Simulation summary

Task: estimate the r²SCAN+rVV10 result for monoclinic GdCd₇Zn₈AsTe₇Se₈ [Cm].
Answer: cell volume V 1798 Å³ and number of formula units Z 2

Task: estimate the r²SCAN result for tetragonal Ti-Fe-Al compound Ti₃Fe₂Al [P4/mmm].
Answer: cell volume V 82.74 Å³ and number of atoms in the cell 6

Q: What does rVV10 give for monoclinic AgNCO [P2₁/m]?
A: The volume of the unit cell is 119.5 Å³, the number of formula units Z is 2 and the volume per atom is 14.93 Å³.

Task: estimate the PBEsol result for tetragonal La-Cu-Al compound La₄CuAl [P4/mmm].
Answer: cell volume (6 atoms) 162.8 Å³

Q: What does PBEsol give for Ta3NbSn2Se12 [P1]?
A: The unit-cell volume is 442.5 Å³ and the number of atoms in the cell is 18.

Q: What does PBE give for rhombohedral In₂CTe [R3m]?
A: The unit cell volume (hexagonal axes, Z = 3) is 308.3 Å³.

Task: estimate the PBEsol result for Nb2MoNi [P4/mmm].
Answer: unit-cell volume 60.84 Å³, number of formula units Z 1 and volume per atom 15.21 Å³

Q: What does r²SCAN give for tetragonal BiTeO [I4/mmm]?
A: The unit cell volume (Z = 4) is 285.8 Å³.

Q: What does PBEsol give for tetragonal Cd₂Mn₃O₅ (cadmium manganese oxide) [I4/mmm]?
A: The volume of the unit cell is 235.6 Å³ and the number of formula units Z is 2.

Task: estimate the HSE06 result for rhombohedral Sb₄SiSe₇S [R3m].
Answer: unit cell volume (hexagonal axes, 39 atoms) 1113 Å³ and volume per atom 28.55 Å³

Q: What does LDA give for tetragonal K₂TeO₄ [I4̄2m]?
A: The conventional cell volume is 339.4 Å³ and the number of atoms in the cell is 14.

Task: estimate the HSE06 result for Pb2Zn2S3Te [P3m1].
Answer: unit cell volume 231.0 Å³ and number of atoms in the cell 8